DFT results

r2SCAN predicts that MgPtAl4 in Cmcm has an imaginary part of the interband dielectric function at 3 eV of 14 and an imaginary part of the interband dielectric function at 5 eV of 4.8.
r2SCAN predicts that Zr2Co2Pt intermetallic in P4/mbm has an imaginary part of the interband dielectric function at 3 eV of 17 and an imaginary part of the interband dielectric function at 5 eV of 9.9.
r2SCAN predicts that HfNiCuAl in P-3m1 has an imaginary part of the interband dielectric function at 0.5 eV of 27, an imaginary part of the interband dielectric function at 0.75 eV of 41, an imaginary part of the interband dielectric function at 1 eV of 28, an imaginary part of the interband dielectric function at 1.25 eV of 22, an imaginary part of the interband dielectric function at 1.5 eV of 15 and an imaginary part of the interband dielectric function at 2 eV of 16.
r2SCAN gives Ag6ZnGa8 intermetallic in R-3 an imaginary part of the interband dielectric function at 0.5 eV of 157, an imaginary part of the interband dielectric function at 0.75 eV of 90, an imaginary part of the interband dielectric function at 1 eV of 64, an imaginary part of the interband dielectric function at 1.25 eV of 49, an imaginary part of the interband dielectric function at 1.5 eV of 40 and an imaginary part of the interband dielectric function at 2 eV of 29.
r2SCAN gives Y2Ag2In intermetallic in P4/mbm an imaginary part of the interband dielectric function at 0.5 eV of 46, an imaginary part of the interband dielectric function at 0.75 eV of 30, an imaginary part of the interband dielectric function at 1 eV of 31, an imaginary part of the interband dielectric function at 1.25 eV of 25, an imaginary part of the interband dielectric function at 1.5 eV of 16 and an imaginary part of the interband dielectric function at 2 eV of 14.
r2SCAN gives Hf9In2Ga intermetallic in P4/mmm an imaginary part of the interband dielectric function at 0.5 eV of 57, an imaginary part of the interband dielectric function at 0.75 eV of 55, an imaginary part of the interband dielectric function at 1 eV of 55, an imaginary part of the interband dielectric function at 1.25 eV of 42, an imaginary part of the interband dielectric function at 1.5 eV of 33 and an imaginary part of the interband dielectric function at 2 eV of 23.
r2SCAN gives La2Ru2B2C in C2/m an imaginary part of the interband dielectric function at 0.5 eV of 33, an imaginary part of the interband dielectric function at 0.75 eV of 23, an imaginary part of the interband dielectric function at 1 eV of 21, an imaginary part of the interband dielectric function at 1.25 eV of 24, an imaginary part of the interband dielectric function at 1.5 eV of 20 and an imaginary part of the interband dielectric function at 2 eV of 14.
r2SCAN+rVV10 gives strontium zinc antimonide (SrZnSb2) in I4/mmm an imaginary part of the interband dielectric function at 0.5 eV of 17, an imaginary part of the interband dielectric function at 0.75 eV of 11, an imaginary part of the interband dielectric function at 1 eV of 9.9, an imaginary part of the interband dielectric function at 1.25 eV of 4.2, an imaginary part of the interband dielectric function at 1.5 eV of 3.1 and an imaginary part of the interband dielectric function at 2 eV of 4.0.
r2SCAN gives Ca4MgSn3 intermetallic in I4/mcm an imaginary part of the interband dielectric function at 0.5 eV of 25, an imaginary part of the interband dielectric function at 0.75 eV of 9.3, an imaginary part of the interband dielectric function at 1 eV of 2.9, an imaginary part of the interband dielectric function at 1.25 eV of 3.7, an imaginary part of the interband dielectric function at 1.5 eV of 11 and an imaginary part of the interband dielectric function at 2 eV of 18.
r2SCAN predicts that La4MgZn3 intermetallic in Pmmm has an imaginary part of the interband dielectric function at 3 eV of 8.7 and an imaginary part of the interband dielectric function at 5 eV of 5.8.
r2SCAN predicts that Nb4AgAu5 intermetallic in P4/mmm has an imaginary part of the interband dielectric function at 3 eV of 13 and an imaginary part of the interband dielectric function at 5 eV of 7.9.
r2SCAN predicts that titanium iridium germanide (Ti3Ir2Ge3) in P-62m has an imaginary part of the interband dielectric function at 0.5 eV of 11, an imaginary part of the interband dielectric function at 0.75 eV of 16, an imaginary part of the interband dielectric function at 1 eV of 21, an imaginary part of the interband dielectric function at 1.25 eV of 28, an imaginary part of the interband dielectric function at 1.5 eV of 29 and an imaginary part of the interband dielectric function at 2 eV of 28.